DFT (r2SCAN) run on BaNiPdZn (R3m) finished: C11 = 122 GPa, C12 = 47.3 GPa, C13 = 25.0 GPa, C33 = 93.4 GPa, C44 = 11.4 GPa, C14 = 0.7 GPa
r2SCAN+U run on MnPO₄ (manganese(III) orthophosphate) (No. 2) finished: C11 = 79.1 GPa, C12 = 32.1 GPa, C13 = 32.3 GPa, C22 = 137 GPa, C23 = 42.7 GPa, C33 = 248 GPa
DFT (r2SCAN) run on Au1 Ge1 Pr1 (No. 186) finished: C11 = 179 GPa, C12 = 74.8 GPa, C13 = 64.8 GPa, C33 = 95.4 GPa, C44 = 47.1 GPa
r2SCAN+rVV10 run on HgReO₄ (mercurous perrhenate) (No. 14) finished: C11 = 36.4 GPa, C12 = 18.3 GPa, C13 = 17.3 GPa, C22 = 31.6 GPa, C23 = 22.3 GPa, C33 = 66.4 GPa
r2SCAN+rVV10 run on C₂₆H₈F₂N₄S₄ (No. 2) finished: C44 = 15.2 GPa, C55 = 12.0 GPa, C66 = 9.8 GPa, C14 = -1.3 GPa, C15 = -1.3 GPa, C16 = -7.6 GPa
r2SCAN+rVV10 run on As1 Au2 Te1 (No. 8) finished: C46 = 11.1 GPa
DFT (r2SCAN) run on Ag1 Hf1 Si1 (No. 187) finished: C11 = 214 GPa, C12 = 149 GPa, C13 = 101 GPa, C33 = 186 GPa, C44 = 85.8 GPa
DFT (r2SCAN) run on Cu4 Y1 Zn1 (No. 216) finished: C11 = 166 GPa, C12 = 93.2 GPa, C44 = 53.5 GPa
DFT (r2SCAN) run on Ca4 Ga3 Si1 (No. 25) finished: C44 = 27.0 GPa, C55 = 34.3 GPa, C66 = 40.4 GPa
DFT (r2SCAN) run on Cu5 Ni5 Sr2 (No. 47) finished: C44 = 44.6 GPa, C55 = 53.2 GPa, C66 = 62.6 GPa
DFT (r2SCAN) run on Bi2 O6 Te1 (No. 14) finished: C44 = 31.8 GPa, C55 = 25.1 GPa, C66 = 20.4 GPa, C15 = 9.3 GPa, C25 = 4.2 GPa, C35 = 6.1 GPa
r2SCAN+rVV10 run on Pt1 S4 Se2 Ta2 (No. 12) finished: C46 = -5.5 GPa
r2SCAN+rVV10 run on As1 Se4 Y1 (No. 2) finished: C45 = 0.0 GPa, C46 = -2.4 GPa, C56 = 3.2 GPa
DFT (r2SCAN) run on Co4 Fe7 Ga1 (No. 2) finished: C11 = 312 GPa, C12 = 105 GPa, C13 = 131 GPa, C22 = 370 GPa, C23 = 75.2 GPa, C33 = 345 GPa
DFT (r2SCAN) run on Ca1 Pt1 Sr1 Zn1 (No. 38) finished: C11 = 75.0 GPa, C12 = 29.3 GPa, C13 = 34.8 GPa, C22 = 60.8 GPa, C23 = 30.4 GPa, C33 = 63.4 GPa
DFT (r2SCAN) run on AgPS3 (C2/m) finished: C11 = 30.2 GPa, C12 = 6.7 GPa, C13 = 10.0 GPa, C22 = 27.1 GPa, C23 = 21.2 GPa, C33 = 41.7 GPa
DFT (r2SCAN) run on Bi4 Pd3 (No. 12) finished: C11 = 120 GPa, C12 = 68.5 GPa, C13 = 55.1 GPa, C22 = 115 GPa, C23 = 84.6 GPa, C33 = 114 GPa
r2SCAN+rVV10 run on Sb₂Te₃ (diantimony tritelluride) (No. 12) finished: C44 = 22.9 GPa, C55 = 15.9 GPa, C66 = 12.4 GPa, C15 = -5.5 GPa, C25 = 12.5 GPa, C35 = 6.2 GPa
DFT (r2SCAN) run on Cu2 Te3 Ti1 (No. 12) finished: C11 = 91.6 GPa, C12 = 27.5 GPa, C13 = 18.6 GPa, C22 = 97.8 GPa, C23 = 32.7 GPa, C33 = 81.8 GPa
DFT (r2SCAN) run on Hf1 Rh1 Si1 (No. 62) finished: C11 = 328 GPa, C12 = 141 GPa, C13 = 125 GPa, C22 = 303 GPa, C23 = 163 GPa, C33 = 342 GPa
DFT (r2SCAN) run on Rh1 Sn2 Sr1 (No. 63) finished: C44 = 29.3 GPa, C55 = 59.3 GPa, C66 = 25.5 GPa
r2SCAN+rVV10 run on CrAsSe4 (C2/m) finished: C11 = 37.9 GPa, C12 = 33.0 GPa, C13 = 39.1 GPa, C22 = 80.5 GPa, C23 = 43.5 GPa, C33 = 89.7 GPa
DFT (r2SCAN) run on Ca1 Ir1 O6 V1 (No. 15) finished: C46 = 20.3 GPa
DFT (r2SCAN) run on La3Au2Ge2 (C2/m) finished: C11 = 102 GPa, C12 = 59.7 GPa, C13 = 56.0 GPa, C22 = 113 GPa, C23 = 59.5 GPa, C33 = 92.8 GPa